[r2SCAN] Y4Pt2N [Fd-3m]: volume of the conventional unit cell (112 atoms) = 2305 Å³, volume per atom = 20.58 Å³